DFT results

AuZn5 (P21/m) by DFT (PBEsol) -> volume of the conventional unit cell 175.2 Å³, number of atoms in the cell 12
ZrNbO$_3$N (Pca2$_1$, no. 29) by HSEsol -> volume of the conventional unit cell (24 atoms) 252.5 Å³
La2OS2 (Ibam) by DFT (PBEsol) -> volume of the conventional unit cell 433.6 Å³, number of atoms in the cell 20
Sr23HgSi8O40 (P4) by r2SCAN meta-GGA -> volume of the conventional unit cell (Z = 1) 1030 Å³, volume per atom 14.31 Å³
UFe₂P₂ (P4/nmm) by DFT-LDA -> volume of the conventional unit cell 129.0 Å³, number of formula units Z 2, volume per atom 12.90 Å³
Si$_4$GeCSn$_2$ (Cm, no. 8) by r2SCAN meta-GGA -> volume of the conventional unit cell 333.3 Å³, number of formula units Z 2
LiNbO3-type MgTiO$_3$ (R3c, no. 161) by DFT (PBEsol) -> volume of the conventional unit cell (hexagonal axes) 304.8 Å³, number of atoms in the cell 30
LiRa2ReO6 (Fm-3m) by PET-MAD-S 1.6 (machine-learned potential) -> volume of the conventional unit cell (Z = 4) 548.4 Å³
omega-Ti by DFT (PBE) -> volume of the conventional unit cell 51.46 Å³, number of atoms in the cell 3
ordered RhCd$_{0.5}$Zn$_{1.5}$ (Cmmm, no. 65) by r2SCAN meta-GGA -> volume of the conventional unit cell (12 atoms) 173.3 Å³, volume per atom 14.44 Å³
CsAg$_2$I$_2$Br (Cmcm, no. 63) by r2SCAN meta-GGA -> volume of the conventional unit cell (Z = 4) 956.0 Å³
InAlSnF$_6$ (Cm, no. 8) by r²SCAN+rVV10 -> volume of the conventional unit cell 270.0 Å³, number of formula units Z 2, volume per atom 15.00 Å³